Within r2SCAN, NaAlP2S6 in Fdd2 is found to have a unit cell volume (80 atoms) of 1879 Å³.
Within rigid-ion Morse (force field), BaCaTi2O6 in R3m (remark: doubtful) is found to have a unit cell volume (hexagonal axes) of 364.7 Å³, a number of formula units Z of 3 and a volume per atom of 12.16 Å³.
Y4Mg6SiGe3 in P1 was studied in r2SCAN, where its unit cell volume (14 atoms) equals 314.8 Å³.
Within r2SCAN+rVV10, YbMn2Sb2 in P-3m1 is found to have a unit cell volume (Z = 1) of 127.9 Å³.
Within r2SCAN+rVV10, CsLiRu2As2 in P4mm is found to have a unit cell volume (6 atoms) of 141.9 Å³.
Al5InWO12 in P1 was studied in SevenNet-l3i5 (machine-learned potential), where its unit cell volume (19 atoms) equals 190.1 Å³.
Within MACE-MPA-0 (machine-learned potential), NbSe in P-6m2 is found to have a unit cell volume of 35.12 Å³, a number of formula units Z of 1 and a volume per atom of 17.56 Å³.
Within HSE06, ZrPdP in P-62m is found to have a unit cell volume (9 atoms) of 142.8 Å³.
Within MACE-MPA-0+D3(BJ) (machine-learned potential), AlInB2PAs3 in Cm is found to have a unit cell volume (16 atoms) of 295.1 Å³.
Ge8H26Al2N4 in P-1 was studied in rVV10, where its unit cell volume equals 492.0 Å³ and its number of atoms in the cell equals 40.
Within vdW-DF3-opt1, lanthanum indium oxide (LaInO3) in P63/mmc is found to have a unit cell volume (10 atoms) of 156.1 Å³ and a volume per atom of 15.61 Å³.
HfTiZrPd in P4mm was studied in SevenNet-0 (machine-learned potential), where its unit cell volume (Z = 1) equals 77.35 Å³ and its volume per atom equals 19.34 Å³.
Within SevenNet-0 (machine-learned potential), HgPbF6 in R-3 (remark: doubtful: it relaxed to a cell whose proportions differ from the given one's by over 8%) is found to have a unit cell volume (hexagonal axes) of 428.6 Å³, a number of atoms in the cell of 24 and a volume per atom of 17.86 Å³.
Within r2SCAN+rVV10, TlAgPuBr6 in P-31c is found to have a unit cell volume of 624.2 Å³ and a number of formula units Z of 2.
BaSrPb2O6 in Cmmm was studied in PBE, where its unit cell volume equals 318.3 Å³ and its number of atoms in the cell equals 20.
Within r2SCAN, PbSnMgSe3 in C2 is found to have a unit cell volume (Z = 2) of 312.4 Å³.
Sc2Zn16In in R3m was studied in r2SCAN, where its unit cell volume (hexagonal axes) equals 875.5 Å³ and its number of formula units Z equals 3.
Co2CuSn in Amm2 was studied in PBEsol, where its unit cell volume (Z = 4) equals 203.2 Å³.
BeZn5Se6 in P3m1 was studied in PBEsol, where its unit cell volume (12 atoms) equals 257.6 Å³.
Within r2SCAN, Na2Sr(CO3)2 in R-3 is found to have a unit cell volume (hexagonal axes, Z = 3) of 424.1 Å³.
Within r2SCAN, Rb2CdSnTe4 in I-42m is found to have a unit cell volume of 598.9 Å³ and a number of atoms in the cell of 16.
ScZr2Ni3Al3 in Amm2 was studied in r2SCAN, where its unit cell volume (18 atoms) equals 284.0 Å³ and its volume per atom equals 15.78 Å³.
HfTa2WC3 in R3m was studied in PBEsol, where its unit cell volume (hexagonal axes) equals 256.3 Å³ and its number of atoms in the cell equals 21.
tetragonal scheelite bismuth vanadium tetraoxide in I41/a was studied in PBEsol, where its unit cell volume equals 302.3 Å³, its number of atoms in the cell equals 24 and its volume per atom equals 12.60 Å³.